Calculated properties

θ-Al2Cu (I4/mcm) was studied in DFT-PBEsol, where its entropy at 298.15 K equals 84.42 J/(mol K).